[r2SCAN+U+rVV10] MnC2O4·2H2O (C2/c): hole band mass in a direction inclined at 3° to [100] = 11 m0, mh* (∥ b) = 22 m0, hole effective mass at 3° from the normal to the ab plane = 34 m0
[strained cells' levels (r2SCAN, without spin-orbit coupling)] bismuth indium sulfide Bi3InS6 (R3m): deformation potential Ξ of the conduction band = 4.8 eV
[r2SCAN] Pd-Ga-Bi compound Pd9Ga2Bi (P4/mmm): unscreened plasma energy of the conduction electrons = 3.13 eV, minimum Drude plasma frequency over polarization directions = 3.07 eV, plasmonic FOM (−Re ε/Im ε) at 633 nm = 0.25, fraction of incident sunlight absorbed by an opaque specimen = 36 %, daylight transmittance of a 10 nm film = 14 %, width of the photon-energy range with hyperbolic dispersion = 0.00 eV
[r2SCAN+U+rVV10] FeAuBr5 (C2/c): abs(m_spin) on Fe (SOC) = 3.82 μ_B
[r2SCAN+rVV10] C14H18F6N2O2 (P-1): effective mass of holes at 7° to the c-axis = 4.3 m0, hole band mass in a direction inclined at 17° to [100] = 14 m0, hole effective mass mh* at 10° from the b* axis = 43 m0
[r2SCAN] Ge2TaO6 (P2_1/c): theoretical density = 7.02 g/cc, decomposition energy ΔEd (compound minus competing phases) = 45 meV/atom, cohesion energy = 5.86 eV/atom
[r2SCAN] Mn-Ag-Zn compound MnAg3Zn4 (P4/mmm): G-modulus = 31.7 GPa, Young's modulus = 86.4 GPa, Poisson's ratio ν = 0.36, theoretical density = 8.70 g/cc, K = 103 GPa, Ranganathan–Ostoja-Starzewski anisotropy index = 4.9
[r2SCAN] Ti-Ni-Cu compound TiNi2Cu (Pmmn): Ti rms displacement from equilibrium along a, ⟨u_a²⟩^(1/2), at 298 K = 0.071 Å, root-mean-square displacement of titanium atoms along b at 298 K = 0.067 Å, r.m.s. amplitude of thermal vibration of Ti along the c-axis at T = 298 K = 0.073 Å, Ni rms displacement from equilibrium along a, ⟨u_a²⟩^(1/2), at 298 K = 0.072 Å, root-mean-square displacement of nickel atoms along b at 298 K = 0.072 Å, r.m.s. amplitude of thermal vibration of Ni along the c-axis at T = 298 K = 0.072 Å